When Ta₂NiSi₂ [P4/mbm, No. 127] is calculated with r2SCAN meta-GGA, the volume of the unit cell is 141.7 Å³ and the number of atoms in the cell is 10.

We ran GGA-PBEsol on SrGaSiH [P3m1, No. 156] and found that its unit cell volume is 72.33 Å³ and its number of formula units Z is 1.

When Y₄InAl [P6̄m2, No. 187] is calculated with DFT-LDA, the unit cell volume is 153.4 Å³ and the number of formula units Z is 1.

We ran r2SCAN+rVV10 on NaMgPdAgBiSb [R3m, No. 160] and found that its unit cell volume (hexagonal axes, 18 atoms) is 414.4 Å³ and its volume per atom is 23.02 Å³.

When Pb₃(AsO₄)₂ [C2, No. 5] is calculated with r2SCAN meta-GGA, the unit cell volume (Z = 2) is 400.9 Å³.

We ran GGA-PBE on Ba₂V₄Te₃O₁₈ [C2/c, No. 15] (remark: it relaxed far from the starting structure) and found that its cell volume V is 1767 Å³ and its number of formula units Z is 4.

When La₂BiAl₃O₉ [P3̄c1, No. 165] is calculated with BEEF-vdW, the cell volume V (30 atoms) is 336.6 Å³.

When Hf₂RhGa [P4/mmm, No. 123] is calculated with GGA-PBEsol, the cell volume is 69.38 Å³, the number of atoms in the cell is 4 and the volume per atom is 17.34 Å³.

When RbNaZn₂Sb₂ [P3̄m1, No. 164] is calculated with PET-OMat-S (machine-learned potential), the unit cell volume (6 atoms) is 184.0 Å³ and the volume per atom is 30.66 Å³.

When CaMg₃O₄ [Pm3̄m, No. 221] is calculated with GGA-PBE, the unit cell volume is 87.48 Å³, the number of atoms in the cell is 8 and the volume per atom is 10.94 Å³.

When AlV₁₄N₁₅ [R3̄m, No. 166] is calculated with r2SCAN meta-GGA, the conventional cell volume (hexagonal axes) is 1525 Å³, the number of atoms in the cell is 180 and the volume per atom is 8.470 Å³.

When hexagonal InGaO₃ [P6₃/mmc, No. 194] is calculated with vdW-DF-cx, the unit cell volume (Z = 2) is 116.4 Å³.

We ran vdW-DF on WSeTe [P6̄m2, No. 187] and found that its volume of the unit cell is 156.7 Å³ and its number of atoms in the cell is 6.

We ran GGA-PBEsol on Mo₂Co₃ [R3̄m, No. 166] and found that its cell volume V (hexagonal axes) is 187.0 Å³, its number of formula units Z is 3 and its volume per atom is 12.47 Å³.

We ran HSEsol on PbBi₂MgTi₂O₉ [P3c1, No. 158] and found that its unit cell volume (30 atoms) is 365.1 Å³ and its volume per atom is 12.17 Å³.

We ran r2SCAN meta-GGA on Ni₅O₈ [C2/m, No. 12] (remark: not the ground state) and found that its unit cell volume (26 atoms) is 242.5 Å³ and its volume per atom is 9.328 Å³.

We ran r2SCAN meta-GGA on LaScAgGa [F4̄3m, No. 216] and found that its volume of the conventional unit cell (16 atoms) is 379.7 Å³.

When Sn4Te2S3Se3 [P3m1] is calculated with rVV10, the unit cell volume is 328.5 Å³ and the number of atoms in the cell is 12.

When CoPtAl [Cmcm] is calculated with r2SCAN meta-GGA, the conventional cell volume is 162.0 Å³ and the number of atoms in the cell is 12.

We ran PET-OMat-S (machine-learned potential) on IrCu₄Ag₄ [I4/mmm, No. 139] and found that its unit cell volume is 266.5 Å³, its number of formula units Z is 2 and its volume per atom is 14.80 Å³.

When NiAg₂Al [F4̄3m, No. 216] is calculated with GGA-PBEsol, the volume of the unit cell (Z = 4) is 231.4 Å³.

We ran GGA-PBEsol on ScPO₄ [P2₁/c, No. 14] and found that its cell volume V (12 atoms) is 110.6 Å³ and its volume per atom is 9.213 Å³.

We ran r2SCAN+rVV10 on Li2Ba2AsP [P-6m2] and found that its volume of the unit cell (6 atoms) is 157.0 Å³ and its volume per atom is 26.16 Å³.

When Sr₂Pt₇Al₁₂ [P6̄, No. 174] is calculated with r2SCAN meta-GGA, the conventional cell volume (21 atoms) is 362.9 Å³ and the volume per atom is 17.28 Å³.

When olivine Co₂SiO₄ is calculated with revPBE+D3 (remark: D3 may have made this false), the cell volume (28 atoms) is 293.2 Å³ and the volume per atom is 10.47 Å³.

We ran MS2 on Hf₂RuPd [Fm3̄m, No. 225] and found that its volume of the unit cell (Z = 4) is 274.8 Å³.

We ran SevenNet-0 (machine-learned potential) on V₃NbN₄ [Pmm2, No. 25] and found that its cell volume (8 atoms) is 76.12 Å³.

We ran r2SCAN meta-GGA on Pt₈B₂P [C2/m, No. 12] and found that its volume of the conventional unit cell (Z = 2) is 313.3 Å³.

When InAl₂Ga₃Se₅S [Cm, No. 8] is calculated with PET-OMAD-S+D3(BJ) (machine-learned potential), the unit cell volume (24 atoms) is 558.0 Å³.

We ran LAK on Ag₂LaSi₂ [P4/mmm, No. 123] and found that its cell volume V (5 atoms) is 104.6 Å³.

We ran HSE06 hybrid DFT on ZnTiN2 [Pna21] and found that its cell volume V (16 atoms) is 191.7 Å³ and its volume per atom is 11.98 Å³.

We ran GGA-PBE on CaPbHf₂O₆ [P4/mmm, No. 123] and found that its unit-cell volume is 141.8 Å³ and its number of formula units Z is 1.